We ran DFT-r2SCAN on tetragonal Ba₄SrAu₂O₈ (I4/mmm) and found that its bulk elastic modulus is 89 GPa. We ran DFT-PBEsol on tetragonal Ag₅Cu₃ (P4/mmm) and found that its bulk elastic modulus is 133 GPa. We ran DFT-PBEsol on trigonal SrPb₂S₃ (P3̄m1) and found that its bulk elastic modulus is 58 GPa. We ran r2SCAN+rVV10 on trigonal Hg₄CdS₅ (P3m1) and found that its bulk elastic modulus is 62 GPa. When monoclinic BiSe₂ (C2/m) is calculated with r2SCAN+rVV10, the bulk elastic modulus is 47 GPa. When Lu2WO6 (P2/c) is calculated with DFT-r2SCAN, the bulk elastic modulus is 180 GPa. When Ho3PON4 (I4/mcm) is calculated with DFT-r2SCAN, the bulk elastic modulus is 196 GPa. When hexagonal Y₃IrGa₃Ge₂ (P6̄2m) is calculated with DFT-r2SCAN, the bulk elastic modulus is 99 GPa. When orthorhombic La₃Pt₄Zn₄ (Immm) is calculated with r2SCAN+rVV10, the bulk elastic modulus is 107 GPa. We ran r2SCAN+U on Na4FeO3 (Cc) and found that its bulk elastic modulus is 51 GPa. When GeSe2 (Fdd2) is calculated with DFT-r2SCAN, the bulk elastic modulus is 20 GPa. When tetragonal La₃MoN₅ (I4/mcm) is calculated with DFT-r2SCAN, the bulk elastic modulus is 128 GPa. When SrNb2Ir2 (I4/mmm) is calculated with DFT-PBEsol, the bulk elastic modulus is 147 GPa. When orthorhombic Y₂NiCu₃ (Pmm2) is calculated with DFT-r2SCAN, the bulk elastic modulus is 92 GPa. When hexagonal Zr₅Sn₃Si (P6₃/mcm) is calculated with DFT-r2SCAN, the bulk elastic modulus is 117 GPa. We ran DFT-r2SCAN on Re6RuC (P-6m2) and found that its bulk elastic modulus is 392 GPa.